Calculated properties

[r²SCAN] SrCuSi4O10 (space group P4/ncc, tetragonal), temp. 300 K: isochoric heat capacity = 2.03 MJ/(m³ K)
[r²SCAN] BeSeO3·H2O (space group P212121, orthorhombic), temp. 300 K: isochoric heat capacity = 2.28 MJ/(m³ K)